DFT results

DFT (PBEsol) predicts that YSF (P63/mmc) has a unit cell volume of 231.4 Å³ and a number of atoms in the cell of 12.
PET-OMat-S (machine-learned potential) gives Al₂GaN₃ (Cm) a unit cell volume (24 atoms) of 263.9 Å³ and a volume per atom of 10.99 Å³.
r2SCAN+rVV10 predicts that SbOF₃ (P-1) has a unit cell volume of 306.0 Å³ and a number of atoms in the cell of 20.
revPBE predicts that RhPb (P6/mmm) has a unit cell volume (6 atoms) of 131.8 Å³.
MACE-MPA-0 (machine-learned potential) gives MoMnHgAl₉ (P-6m2) a unit cell volume (Z = 1) of 205.1 Å³.
HSE12s gives LaIrPd (Imma) a unit cell volume of 229.9 Å³, a number of atoms in the cell of 12 and a volume per atom of 19.16 Å³.
DFT (PBEsol) predicts that Ga3NPAs (Imm2) has a unit cell volume of 210.8 Å³ and a number of atoms in the cell of 12.
HSE06 hybrid DFT predicts that LaY2LuO6 (P3m1) has a unit cell volume (Z = 1) of 140.0 Å³.
DFT (PBEsol) gives Ba₂TlNbO₆ (I4/m) a unit cell volume of 295.6 Å³ and a number of atoms in the cell of 20.
DFT (PBEsol) predicts that Sr₂CdGeN (P2₁/m) has a unit cell volume (Z = 2) of 242.3 Å³.
r2SCAN+SOC gives ZrTiV₄Mo₆ (C2/m) a unit cell volume (24 atoms) of 365.0 Å³.
DFT (PBE) predicts that Nb₂CN (P4/nmm) has a unit cell volume (Z = 2) of 88.32 Å³.